Calculated properties

According to DFT-r2SCAN, Ta2CoP [P2_1/m, #11] has a shear modulus of 132 GPa, a Young's modulus of 338 GPa, a Poisson ratio of 0.28, a density of 13.2 g/cm³, a hydrostatic bulk modulus of 250 GPa and a universal anisotropy index of 0.28.